DFT results

DFT (PBEsol) gives CdIn8 [I4/mmm, #139] a cell volume V of 445.5 Å³ and a number of formula units Z of 2. DFT (r2SCAN) gives YScIn2N4 [R-3m] a unit cell volume (hexagonal axes) of 308.2 Å³, a number of atoms in the cell of 24 and a volume per atom of 12.84 Å³. DFT (PBE) gives Ca2CrOsO6 [P21/c] a cell volume V (20 atoms) of 226.2 Å³. DFT (PBE) predicts that CV2 [P-3m1, #164] has a volume of the unit cell (Z = 1) of 32.84 Å³. GFN1-xTB (tight binding) gives ScB5P6 [Amm2, #38] a unit-cell volume of 368.7 Å³ and a number of formula units Z of 2. DFT (PBEsol) gives ferroelectric orthorhombic zirconium oxide a unit cell volume of 134.8 Å³ and a number of formula units Z of 4. DFT (PBE) predicts that TiMoN2 [P-6m2, #187] has a conventional cell volume (Z = 1) of 39.68 Å³. DFT (PBEsol) predicts that Ge5Sn [I-4m2, #119] has a unit-cell volume of 296.4 Å³ and a number of atoms in the cell of 12. DFT (PBEsol) predicts that Al3InSb3N [R3m] has a unit cell volume (hexagonal axes) of 582.2 Å³, a number of formula units Z of 3 and a volume per atom of 24.26 Å³. r²SCAN+U gives FeB2O3F2 [P2/c, #13] a cell volume V of 154.9 Å³ and a number of formula units Z of 2. DFT (r2SCAN) gives Sc3Co4Al [P4/mmm, #123] a volume of the conventional unit cell (Z = 1) of 115.8 Å³. r²SCAN+rVV10 predicts that α-caesium perrhenate [I41/amd, #141] has a unit cell volume of 493.2 Å³ and a number of formula units Z of 4. r²SCAN+rVV10 gives AuGa5Te8 [P-42m] a conventional cell volume (14 atoms) of 425.5 Å³ and a volume per atom of 30.39 Å³. r²SCAN+rVV10 predicts that Rb2Au2PaTe4 [C2/m] has a unit cell volume of 618.8 Å³ and a number of atoms in the cell of 18. HISS predicts that Au2InAg2Sb [P-4m2, #115] has a unit-cell volume (Z = 1) of 135.0 Å³. DFT (r2SCAN) gives BaBC3N3 [R-3c, #167] a cell volume (hexagonal axes, 48 atoms) of 747.8 Å³ and a volume per atom of 15.58 Å³. DFT (PBE) predicts that K4ZnCrSe4 [Cmme, #67] has a cell volume V (Z = 4) of 1225 Å³. r²SCAN+rVV10 predicts that tin sesquiselenide (Sn2Se3) [Pnma, #62] has a unit cell volume of 539.2 Å³ and a number of atoms in the cell of 20. LAK predicts that TaAl [P-6m2, #187] has a volume of the unit cell of 34.96 Å³ and a number of atoms in the cell of 2. DFT (r2SCAN) predicts that BaMnSbSe4 [P21/c] has a cell volume of 870.0 Å³ and a number of atoms in the cell of 28. DFT (r2SCAN) gives NaScP2O7 [P21/c] a cell volume of 565.4 Å³ and a number of formula units Z of 4. r²SCAN+U gives ZnNi2ZrO5 [Pmma, #51] a unit cell volume (Z = 8) of 796.3 Å³ and a volume per atom of 11.06 Å³. HISS gives CdSnAsSb [Cm, #8] a unit cell volume (Z = 2) of 248.9 Å³. DFT (r2SCAN) predicts that Zr2FeNi [Amm2, #38] has a unit cell volume of 136.2 Å³, a number of atoms in the cell of 8 and a volume per atom of 17.02 Å³.